Q: What does r2SCAN give for PdK₂Si₅S₁₂ (P4/nbm)?
A: The density ρ is 2.17 g/cm3, the energy relative to competing phases is 14 meV atom⁻¹ and the energy of cohesion is 4.13 eV/atom.

Task: estimate the HSE06 result for a (112̄0)-oriented surface of AuNb₄SiC₂ (P6̄m2) (4.8 Å thick).
Answer: calculated band gap 0.0 eV

Task: estimate the r2SCAN+rVV10 shifted to the HSE06 gap result for CuInSnSe4 (I-4).
Answer: index of refraction at 589 nm for light polarized perpendicular to the c-axis 3.31 and real part of the refractive index for E ∥ c at 589 nm 3.52

Q: What does r2SCAN+rVV10 with HSE06 band edges give for R-3m GeSb2Te4(0001) on I4/mmm Bi2O2Se(103)?
A: The ΔE_v (film relative to the substrate) is 0.740 eV.

Task: estimate the r2SCAN result for SrKBP₂O₈ (Cc).
Answer: absolute value of the nuclear quadrupole coupling constant of strontium 55.4 MHz, highest-frequency Sr NQR line 9.11 MHz, zz component of the B electric-field-gradient tensor in its principal axis system 0.094 ×10²¹ V/m², quadrupole asymmetry parameter for boron 0.88, absolute value of the nuclear quadrupole coupling constant of boron 0.093 MHz and highest-frequency B NQR line 0.052 MHz

Q: What does r2SCAN give for intermetallic Cu₅AuZn₄ (P4/mmm)?
A: The absorptive part of the interband relative permittivity at 0.5 eV is 66, the absorptive part of the interband relative permittivity at 0.75 eV is 22, the absorptive part of the interband relative permittivity at 1 eV is 17, the absorptive part of the interband relative permittivity at 1.25 eV is 12, the absorptive part of the interband relative permittivity at 1.5 eV is 7.7 and the absorptive part of the interband relative permittivity at 2 eV is 2.5.

Task: estimate the r2SCAN+rVV10 with HSE06 band edges result for a K_Ba center in InBa₂SbSe₅ (Cmc2₁) (site 4a: 0 0.13 0.38) (remark: By its imaginary polar vibration the perfect crystal would distort at 0 K, and these numbers are for the undistorted form).
Answer: (−1/0) CTL above the VBM 0.01 eV and (−1/0) CTL below the CBM 1.47 eV

Task: estimate the r2SCAN result for intermetallic BaY₅Zn₆ (Cmmm).
Answer: N(E_F) 0.72 per eV per atom